Simulation summary

tetragonal Rb₃Sr₅Ru₄MoRe₃O₃₂ (No. 81) was studied in DFT-r2SCAN, where its cell volume equals 759.8 Å³ and its number of atoms in the cell equals 48.

Within AM05, CaGa2GeO6 (R-3) is found to have a cell volume (hexagonal axes) of 368.6 Å³ and a number of atoms in the cell of 30.

Within Stillinger-Weber (force field), tetragonal HgZn₂STe₂ (No. 119) is found to have a cell volume of 322.0 Å³, a number of atoms in the cell of 12 and a volume per atom of 26.83 Å³.

Within SevenNet-0 (machine-learned potential), BaPb3Al2Bi2O12 (I4mm) is found to have a cell volume (Z = 2) of 554.6 Å³.

CeCoNiAs2 (P4/nmm) was studied in DFT-r2SCAN, where its cell volume equals 159.5 Å³ and its number of atoms in the cell equals 10.

Within DFT-PBE, trigonal WMoPt₃Al₇ (No. 149) is found to have a cell volume (12 atoms) of 183.5 Å³.

orthorhombic Ag₂ICl₂ (No. 71) was studied in DFT-r2SCAN, where its cell volume (10 atoms) equals 273.4 Å³ and its volume per atom equals 27.34 Å³.

orthorhombic Y₅Ga₃N₈ (No. 21) was studied in DFT-PBEsol, where its cell volume equals 407.9 Å³, its number of atoms in the cell equals 32 and its volume per atom equals 12.75 Å³.